{"formula": "Pd3PbBiS2", "sg": "R-3m", "xc": "r²SCAN", "volume of the unit cell (hexagonal axes, Z = 3) [Å³]": 444.6, "volume per atom [Å³]": 21.17}
{"formula": "AgBiFe2O6(O2)", "sg": "P1", "xc": "r2SCAN+U", "cell volume V (Z = 1) [Å³]": 156.1}
{"formula": "Ti4Pd3Pt", "sg": "Fmm2", "xc": "PET-OMAD-S (machine-learned potential)", "unit-cell volume [Å³]": 481.4, "number of atoms in the cell": 32}
{"formula": "YPt3B", "sg": "P4mm", "xc": "BEEF-vdW", "cell volume (Z = 1) [Å³]": 81.36}